Crystal	Symmetry	System	Functional	Remark	Formation energy [eV]
rock-salt lithium fluoride	-	neutral lithium self-interstitial, 54-atom cell, Li-rich	PBE+D3(BJ)	doubtful: it includes the strain energy of another functional's geometry	4.75
2H-tungsten diselenide	No. 194	neutral selenium vacancy defect, 24-atom cell, Se-rich	PET-OMat-S (machine-learned potential)	doubtful: it includes the strain energy of another functional's geometry	2.83
ordered GaAs0.6Sb0.4	No. 8	neutral arsenic vacancy defect (site 3 of 3), 30-atom cell, from the pure elements	PBEsol	doubtful	2.33
Cs5Cl3Br2	Cmmm	neutral Br vacancy, 30-atom cell, from the pure elements	MACE-MPA-0 (machine-learned potential)	-	3.20
NaBiS2 (sodium bismuth sulfide)	No. 166	neutral sodium-on-bismuth antisite defect, 28-atom cell, from the pure elements	LDA	doubtful: it includes the strain energy of another functional's geometry	0.66
Al3Ga2P3As2	No. 44	neutral phosphorus self-interstitial, 30-atom cell, from the pure elements	MS2	doubtful: it includes the strain energy of another functional's geometry	3.17
Ga3P2Sb	No. 119	neutral phosphorus vacancy defect, 30-atom cell, from the pure elements	LDA	doubtful: it includes the strain energy of another functional's geometry	3.28
BiSb3Se2Te4	No. 8	neutral tellurium vacancy defect (site 4 of 4), 30-atom cell, from the pure elements	PET-MAD-S 1.6+D3(BJ) (machine-learned potential)	-	1.85
VMgPBr	No. 123	neutral phosphorus vacancy defect, 32-atom cell, from the pure elements	PW91	doubtful: it includes the strain energy of another functional's geometry	2.09
CuAgO	No. 67	neutral silver vacancy defect, 24-atom cell, from the pure elements	PET-OMat-S (machine-learned potential)	-	0.31
ZrN (zirconium nitride)	No. 194	neutral nitrogen self-interstitial, 36-atom cell, N-rich	PET-OMat-S (machine-learned potential)	-	2.88
ZnMgSi2N4	No. 7	neutral silicon vacancy defect (site 1 of 2), 32-atom cell, from the pure elements	r2SCAN+D3(BJ)-ATM	-	11.52